First-principles data

W (I4/mmm) by PBE -> unit cell volume (2 atoms) 33.06 Å³, volume per atom 16.53 Å³